According to DFT-r2SCAN, orthorhombic ZnCo$_{3}$La$_{3}$ [Cmcm, no. 63] has a mean Bader basin volume (La) of 24.6 Å³, a mean Bader basin volume (Co) of 19.3 Å³ and a mean Bader basin volume (Zn) of 19.6 Å³.

According to DFT-r2SCAN, the (011) surface of Fe2CoAl [Immm] (ending in Fe over Co and, on the other side, ending in Al over Fe) has a mean surface energy of 2.49 J/m² and a mean tensile surface stress averaged over directions of 2.1 N/m.

At the r²SCAN with HSE06 band edges level, Mg on Ga's site in CuGaOS [P21/c] (in the growth that favours it most) shows a formation energy with Fermi level at valence band top (charge 0) of 1.11 eV and a formation energy with Fermi level at valence band top (charge -1) of 1.24 eV.

According to r²SCAN+U, monoclinic V$_{2}$TiSr$_{3}$O$_{9}$ [C2, no. 5] has a bulk modulus of 175 GPa.

At the DFT-r2SCAN level, tetragonal FeAg$_{2}$F$_{6}$ [P4$_{2}$/mnm, no. 136] shows a mean spins with what they induce (Fe) of 3.98 μB.

According to r²SCAN + spin-orbit coupling, n-type conduction in rhombohedral SrZrB$_{2}$O$_{6}$ [R$\bar{3}$, no. 148] has a Seebeck coefficient at 900 K (doping 1e+18 per cm³) of -818 μV/K, a Seebeck coefficient at 900 K (doping 1e+19 per cm³) of -620 μV/K, a Seebeck coefficient at 900 K (doping 1e+20 per cm³) of -421 μV/K and a Seebeck coefficient at 900 K (doping 1e+21 per cm³) of -224 μV/K.

At the r²SCAN+rVV10 level, monoclinic NaCs$_{5}$Br$_{6}$ [C2/m, no. 12] shows an energy above hull of 70 meV/atom, a cohesive energy of 3.11 eV/atom and a density of 3.75 g/cm³.

According to DFT-r2SCAN, tetragonal Pt$_{2}$NiSc [I4/mmm, no. 139] has a calculated band gap of 0.00 eV.

According to mBEEF, orthorhombic Ga$_{2}$Se$_{3}$ [Pnma, no. 62] has a median energy of the optical transitions of 5.612 eV.

According to r²SCAN shifted to the HSE06 gap, Pb4Zr2Ta2O13 [P1] has a refractive index at long wavelengths of 2.27, an electronic permittivity of 5.13, a refractive index at 589 nm of 2.35, a birefringence at long wavelengths of 0.027, a birefringence at 589 nm of 0.036 and a Abbe number of 20.

At the DFT-r2SCAN level, rhombohedral CdNaF$_{3}$ [R3c, no. 161] shows an electron effective mass of 0.52 electron masses.

At the r²SCAN+rVV10 level, NiGa2Sb3 [P3m1] shows a density of 6.78 g/cm³, an energy above competing phases of 71 meV/atom, a cohesive energy of 3.39 eV/atom and a states at Fermi level of 0.25 per eV per atom.

At the r²SCAN+rVV10 with HSE06 band edges level, I4/mmm Bi2O2Se(112) on Cm ScAl3N4(010) [wurtzite (11-20)] shows a valence offset (film less substrate) of 0.81 eV.

According to DFT-HSE06, orthorhombic AlGa$_{5}$N$_{6}$ [Cmmm, no. 65] has an elastic Debye temperature of 787.5 K.

According to DFT-r2SCAN, the (111) surface of Fe3Al [Fm-3m] (ending in Fe over Fe and Al and, on the other side, ending in Fe over Al) has a mean surface energy of 2.48 J/m² and a mean tensile surface stress averaged over directions of 0.0 N/m.

According to r²SCAN+rVV10, rhombohedral PaHCl$_{2}$ [R3m, no. 160] has a states at Fermi level with spin-orbit coupling of 0.04 per eV per atom.

According to DFT-r2SCAN, monoclinic V$_{2}$ZnCuO$_{7}$ [C2, no. 5] has an elastic constant (C46) of -6.4 GPa.

At the r²SCAN+U+rVV10 shifted to the HSE06 gap level, trigonal Co$_{2}$RbCs$_{3}$Cl$_{8}$ [P$\bar{3}$m1, no. 164] shows a refractive index at long wavelengths of 1.61, an electronic permittivity of 2.60, a refractive index at 589 nm of 1.63, a birefringence at long wavelengths of 0.036, a birefringence at 589 nm of 0.039 and a Abbe number of 44.

At the DD-RSH-CAM level, the point defect Se$_{\mathrm{i}}$ in hexagonal Zr$_{2}$N$_{2}$Se [P6$_{3}$/mmc, no. 194] (remark: further charges may be stable) shows a transition level above valence band (+2/0) of 0.59 eV and a transition level below conduction band (+2/0) of 0.62 eV.

According to DFT-r2SCAN, W4MoSi [P4/nmm] has a magnetic moment of 0.00 μB per atom.

According to r²SCAN+U, triclinic MnCr$_{2}$V$_{3}$P$_{6}$O$_{24}$ [P1, no. 1] has an energy above hull of 72 meV/atom and a density of 3.45 g/cm³.

At the r²SCAN+rVV10 with HSE06 band edges level, the point defect Sb$_{\mathrm{Te}}$ in tetragonal BaTe$_{2}$ [I4/mcm, no. 140] shows an emission width at 300 K (electron capture at charge 0) of 0.29 eV.

At the r²SCAN+U level, monoclinic NiCa$_{2}$SbO$_{6}$ [P2$_{1}$/m, no. 11] shows a density of 5.15 g/cm³.

According to r²SCAN+rVV10, rhombohedral InScTe$_{2}$ [R$\bar{3}$m, no. 166] has a bulk over shear modulus of 1.50, a longitudinal sound speed of 3.48 km/s, a transverse sound speed of 2.07 km/s, a mean sound speed of 2.29 km/s, a Debye temperature of 219 K and a minimum lattice thermal conductivity of 0.44 W/(m K).

At the DFT-r2SCAN level, monoclinic ZnCd$_{3}$MgS$_{3}$Se$_{2}$ [Cm, no. 8] shows a volume of 24.9 Å³ per atom.

At the DFT-r2SCAN level, tetragonal Sn$_{2}$PdY [P4/nmm, no. 129] shows an elastic constant (C11) of 123 GPa, an elastic constant (C12) of 55.8 GPa, an elastic constant (C13) of 62.9 GPa, an elastic constant (C33) of 194 GPa, an elastic constant (C44) of 15.5 GPa and an elastic constant (C66) of 44.7 GPa.

At the r²SCAN+U level, Ca2NiPtO6 [P21/c] shows a volume of 11.3 Å³ per atom.

At the DFT-r2SCAN level, the 193Ir Mössbauer spectrum of YIrCu4 [F-43m] shows an isomer shift against Ir metal (Ir) of -0.26 mm/s and a quadrupole splitting (Ir) of 0.00 mm/s.

According to r²SCAN+rVV10, Ru(0001) deposited on BN(110) (zinc blende type) (remark: this method failed its lab check) has a work of separation of 2.02 J/m², a work of adhesion (at most twice the metal's surface energy) of 2.02 J/m² and a contact angle of 112 degrees.

At the DFT-r2SCAN level, hexagonal Zr$_{3}$Hf [P6$_{3}$/mmc, no. 194] shows a density of 8.08 g/cm³, an energy above competing phases of 34 meV/atom, a cohesive energy of 5.85 eV/atom and a states at Fermi level of 0.70 per eV per atom.

At the DFT-r2SCAN level, monoclinic ZnSrF$_{5}$ [C2/c, no. 15] shows a lowest optical phonon at the zone centre (negative if imaginary) of 12.47 cm⁻¹.

At the DFT-r2SCAN level, WIr5Ga4 [P4/mmm] shows a states at the Fermi level of 0.34 per eV per atom.